{"compound": "palladium(II) sulfide (PdS)", "space_group": "P4_2/mmc", "method": "DFT-r2SCAN", "unit cell volume [Å³]": 75.46, "number of atoms in the cell": 4}
{"compound": "C3NbRuW", "space_group": "Amm2", "method": "DFT-PBEsol", "cell volume (Z = 2) [Å³]": 123.8}
{"compound": "Lu15CuTi16O56", "space_group": "C2/m", "method": "DFT-r2SCAN", "unit-cell volume (Z = 2) [Å³]": 2003}
{"compound": "silicon carbide (SiC)", "space_group": "I2_12_12_1", "method": "DFT-PBEsol", "cell volume (Z = 8) [Å³]": 173.6}
{"compound": "ruthenium monoboride (RuB)", "space_group": "I4_1md", "method": "DFT-r2SCAN", "volume of the unit cell (8 atoms) [Å³]": 81.20, "volume per atom [Å³]": 10.15}
{"compound": "GeSi2Ti6", "space_group": "P-62m", "method": "DFT-r2SCAN", "volume of the conventional unit cell [Å³]": 142.7, "number of atoms in the cell": 9, "volume per atom [Å³]": 15.86}
{"compound": "B2 MoTa", "method": "DFT (LDA)", "unit cell volume [Å³]": 31.87, "number of formula units Z": 1, "volume per atom [Å³]": 15.94}
{"compound": "Ir2LiZr", "space_group": "P4/mmm", "method": "vdW-DF3-opt1", "cell volume [Å³]": 60.04, "number of formula units Z": 1}